r2SCAN+rVV10 predicts that ordered InSb0.5As0.5 (space group P-4m2, #115) has a specific heat capacity at room temperature of 0.226 kJ/(kg K).

r2SCAN+U gives MgV2O4 (space group I4_1/a, #88) a specific heat capacity at room temperature of 0.679 kJ/(kg K).

r²SCAN predicts that orthorhombic calcium metastannate has a specific heat capacity at room temperature of 0.483 kJ/(kg K).